Calculated properties

DFT (LDA) predicts that Sb2SSe2 in Cm has a cell volume V of 245.9 Å³ and a number of formula units Z of 2.
vdW-DF-cx predicts that γ''-NbNi$_{3}$ in I4/mmm, #139 has a conventional cell volume (8 atoms) of 96.57 Å³.
r2SCAN+D3(BJ) gives HgSb2S4 in C2/m a cell volume (Z = 4) of 698.6 Å³ and a volume per atom of 24.95 Å³.
DFT (r2SCAN) predicts that Pt$_{3}$Te$_{2}$ in R32, #155 has a cell volume V (hexagonal axes) of 319.2 Å³ and a number of atoms in the cell of 15.
MACE-MPA-0 (machine-learned potential) predicts that Hf$_{2}$ZrTiO$_{8}$ in P$\bar{4}$2m, #111 has a cell volume V of 132.5 Å³ and a number of formula units Z of 1.
DFT (PBEsol) predicts that Al$_{4}$AsP$_{3}$ in P$\bar{4}$3m, #215 has a unit cell volume of 168.1 Å³ and a number of formula units Z of 1.
DFT (r2SCAN) gives CdIn5 in P4/mmm a volume of the unit cell of 153.0 Å³, a number of formula units Z of 1 and a volume per atom of 25.50 Å³.
DFT (LDA) gives In$_{5}$AlSb$_{3}$As$_{3}$ in P3m1, #156 a cell volume (12 atoms) of 352.6 Å³ and a volume per atom of 29.38 Å³.
DFT (PBEsol) gives NbW$_{3}$Ni$_{4}$Ge$_{4}$ in Pm, #6 a unit-cell volume (Z = 1) of 161.1 Å³.
DFT (r2SCAN) predicts that MgSiO$_{3}$ in Pnma, #62 has a unit cell volume (Z = 4) of 199.4 Å³.
MS-B86bl gives CsScSeTe in R3m, #160 a unit cell volume (hexagonal axes) of 406.2 Å³ and a number of atoms in the cell of 12.
MACE-MPA-0 (machine-learned potential) predicts that Y$_{2}$Rh$_{2}$Au in P4/mbm, #127 has a unit cell volume (10 atoms) of 205.7 Å³.
DFT (r2SCAN) gives HfCo3B2 in P6/mmm a unit cell volume of 60.18 Å³ and a number of formula units Z of 1.
PET-OMAD-S (machine-learned potential) predicts that ZrSi$_{3}$C$_{4}$ in P3m1, #156 has a unit cell volume of 187.3 Å³ and a number of atoms in the cell of 16.
PET-OMat-S (machine-learned potential) predicts that PbHgSn$_{2}$SeS$_{3}$ in Cm, #8 has a unit cell volume (Z = 2) of 413.1 Å³ and a volume per atom of 25.82 Å³.
PET-OMat-S (machine-learned potential) gives orthorhombic SSeSn3Te in Imm2, no. 44 a volume of the conventional unit cell of 345.5 Å³, a number of atoms in the cell of 12 and a volume per atom of 28.79 Å³.
PET-OMat-S (machine-learned potential) predicts that InGa$_{5}$AsSb$_{5}$ in P3m1, #156 has a volume of the conventional unit cell of 359.3 Å³ and a number of atoms in the cell of 12.
DFT (r2SCAN) gives BiNbO4 in Cmc21 a unit cell volume (24 atoms) of 333.1 Å³ and a volume per atom of 13.88 Å³.
DFT (r2SCAN) predicts that CuTaRe$_{2}$S$_{4}$ in P$\bar{1}$, #2 has a unit-cell volume (16 atoms) of 274.9 Å³.
HISS predicts that Zn2MnPN4 in Amm2 has a volume of the conventional unit cell of 169.0 Å³, a number of formula units Z of 2 and a volume per atom of 10.56 Å³.
SevenNet-l3i5 (machine-learned potential) predicts that AlTaO$_{4}$ in P$\bar{4}$m2, #115 has a unit cell volume of 60.36 Å³ and a number of atoms in the cell of 6.
DFT (PBEsol) predicts that LaLuV$_{2}$O$_{8}$ in I$\bar{4}$m2, #119 has a cell volume V of 327.8 Å³ and a number of atoms in the cell of 24.
HSEsol predicts that ZnInGaSe$_{4}$ in I$\bar{4}$, #82 has a unit cell volume of 353.5 Å³, a number of formula units Z of 2 and a volume per atom of 25.25 Å³.
DFT (r2SCAN) predicts that KNaSmNbO$_{5}$ in P4/nmm, #129 has a volume of the unit cell of 266.0 Å³, a number of formula units Z of 2 and a volume per atom of 14.78 Å³.